{"compound": "(1 1 0) Co4Ni surface", "space_group": "I4/m", "system": "top layer a half layer of Ni, then Co", "method": "DFT (r2SCAN)", "surface energy σ [J m-2]": 2.76}
{"compound": "(11-20) Ti6O9(BO3)N surface", "space_group": "P-6", "method": "DFT (r2SCAN)", "remark": "may be polar", "surface energy σ [J m-2]": 1.05}
{"compound": "(3 1 1) Ga3AlP4 surface", "space_group": "P-43m", "method": "r²SCAN+rVV10", "surface energy σ [J m-2]": 1.33}
{"compound": "Co6GeSi", "space_group": "Pmmn", "system": "(001) surface", "method": "DFT (r2SCAN)", "surface energy σ [J m-2]": 1.59}
{"compound": "(01-13) 1T-SiTe2 surface", "space_group": "P-3m1", "system": "top layer Te, then Si", "method": "r²SCAN+rVV10", "surface energy σ [J m-2]": 0.18}
{"compound": "RuNi4Al5", "space_group": "C2/m", "system": "(100) surface, 17.8 Å film", "method": "MACE-MPA-0 (machine-learned potential)", "surface energy σ [J m-2]": 1.98}
{"compound": "(0 0 1) Cu3In2GaSe6 surface", "space_group": "C2", "method": "DFT (r2SCAN)", "surface energy σ [J m-2]": 0.41}
{"compound": "(1 0 1) CuSbTe surface", "space_group": "C2/m", "method": "r²SCAN+rVV10", "surface energy σ [J m-2]": 0.29}
{"compound": "(2 1 0) cubic antiperovskite Ca3SbN surface", "method": "DFT (r2SCAN)", "surface energy σ [J m-2]": 1.10}
{"compound": "(11-20) RaGaAs surface", "space_group": "P3m1", "system": "6.5 Å thick", "method": "PET-MAD-S 1.6 (machine-learned potential)", "surface energy σ [J m-2]": 0.42}
{"compound": "(2 0 -3) NaCaNd3GeS4 surface", "space_group": "Cm", "method": "DFT (r2SCAN)", "remark": "may be polar", "surface energy σ [J m-2]": 0.58}
{"compound": "(3 3 1) Pt9Si2As6 surface", "space_group": "Fm-3m", "method": "r²SCAN+rVV10", "surface energy σ [J m-2]": 1.22}
{"compound": "ThMnCo4", "space_group": "P-6m2", "system": "(10-11) surface", "method": "DFT (r2SCAN)", "surface energy σ [J m-2]": 1.99}
{"compound": "(1 1 4) Ni2Be6Si surface", "space_group": "I4_1/amd", "system": "nonmagnetic calculation", "method": "DFT (r2SCAN)", "surface energy σ [J m-2]": 2.19}
{"compound": "HfZr3N4", "space_group": "Pm-3m", "system": "(110) surface, ending in half a plane of Zr2N2 over HfZrN2", "method": "DFT (r2SCAN)", "surface energy σ [J m-2]": 2.26}
{"compound": "(0 1 0) Ca2CuF8 surface", "space_group": "C2/m", "system": "top layer 2 F, then Ca2CuF4", "method": "DFT (r2SCAN)", "surface energy σ [J m-2]": 0.34}
{"compound": "(1 0 0) CaLa2Se4 surface", "space_group": "I-42d", "method": "DFT (r2SCAN)", "surface energy σ [J m-2]": 0.60}
{"compound": "(0 0 1) Pr9Ga4 surface", "space_group": "I4/m", "system": "top layer Pr9Ga4, then Pr9Ga4", "method": "DFT (r2SCAN)", "surface energy σ [J m-2]": 0.92}
{"compound": "(10-11) Zr2ZnAl3 surface", "space_group": "R-3m", "method": "DFT (r2SCAN)", "surface energy σ [J m-2]": 1.75}
{"compound": "(1 1 0) spinel Na2WO4 surface", "method": "DFT (r2SCAN)", "surface energy σ [J m-2]": 0.66}
{"compound": "(10-11) ZrTi2 surface", "space_group": "P6/mmm", "method": "DFT (r2SCAN)", "surface energy σ [J m-2]": 1.84}
{"compound": "(0 1 0) Mg3Se2S surface", "space_group": "Cc", "method": "DFT (r2SCAN)", "surface energy σ [J m-2]": 0.58}
{"compound": "(0 0 1) CaPdAl surface", "space_group": "Pbcm", "system": "top layer a half layer of Al, then CaPd", "method": "DFT (r2SCAN)", "surface energy σ [J m-2]": 1.09}
{"compound": "(1 1 0) LiMgPdSn surface", "space_group": "F-43m", "system": "6.8 Å thick", "method": "r²SCAN+rVV10", "remark": "doubtful: it includes the strain energy of another functional's geometry", "surface energy σ [J m-2]": 1.08}
{"compound": "(1 1 1) half-Heusler TiCoSb surface", "system": "nonmagnetic calculation", "method": "r²SCAN+rVV10", "remark": "may be polar", "surface energy σ [J m-2]": 2.21}
{"compound": "(1 0 1) Pt2BiS surface", "space_group": "P4/nmm", "method": "DFT (r2SCAN)", "surface energy σ [J m-2]": 0.24}
{"compound": "(10-10) Mg3Y3CuSi2 surface", "space_group": "P-62m", "system": "12.4 Å thick", "method": "PET-OMAD-S (machine-learned potential)", "surface energy σ [J m-2]": 1.30}
{"compound": "(2 1 0) antiperovskite MgCo3C surface", "method": "DFT (r2SCAN)", "surface energy σ [J m-2]": 2.33}
{"compound": "CsGaO2", "space_group": "Fd-3m", "system": "(111) surface", "method": "DFT (r2SCAN)", "surface energy σ [J m-2]": 0.72}
{"compound": "(21-30) wurtzite InN surface", "space_group": "P6_3mc", "method": "DFT (r2SCAN)", "surface energy σ [J m-2]": 1.53}
{"compound": "(1 1 -2) NiScO3 surface", "space_group": "P2_1/c", "method": "DFT (r2SCAN)", "surface energy σ [J m-2]": 1.42}
{"compound": "(2 0 1) CTe2 surface", "space_group": "Cmce", "method": "r²SCAN+rVV10", "surface energy σ [J m-2]": 0.15}